compound	symmetry	method	result
Pr3Au3Bi4	I-43d	r2SCAN meta-GGA	unit-cell volume 1098 Å³; number of atoms in the cell 40
Ti3Sb	Pm-3n	r2SCAN meta-GGA	unit-cell volume (8 atoms) 142.8 Å³; volume per atom 17.85 Å³
ScGa2AlN4	Pmm2	r2SCAN meta-GGA	unit-cell volume 95.15 Å³; number of atoms in the cell 8
CoGeWO6	P4_2nm	r2SCAN+U	unit-cell volume (Z = 2) 187.0 Å³
Sc3GaAlN5	Imm2	DFT (PBEsol)	unit-cell volume (20 atoms) 206.9 Å³; volume per atom 10.34 Å³
Co3Cu	Pmmn	r2SCAN meta-GGA	unit-cell volume (8 atoms) 87.49 Å³; volume per atom 10.94 Å³
Mg3Ta2TiOs6	Cmmm	HSE06 hybrid DFT	unit-cell volume (24 atoms) 363.1 Å³
CrIr3	Pmmn	r2SCAN meta-GGA	unit-cell volume 109.9 Å³; number of atoms in the cell 8; volume per atom 13.74 Å³
Ag3BiS3	R3m	r2SCAN+D4	unit-cell volume (hexagonal axes, 21 atoms) 450.0 Å³
ordered Ge0.5Si0.5O2	Cmmm	WC	unit-cell volume 104.4 Å³; number of atoms in the cell 12
MnAgGa2Te4	I-42m	r2SCAN meta-GGA	unit-cell volume (Z = 2) 502.7 Å³; volume per atom 31.42 Å³
ordered Na0.25Li0.75O	Cm	PBEsol+D3	unit-cell volume 162.2 Å³; number of atoms in the cell 16; volume per atom 10.14 Å³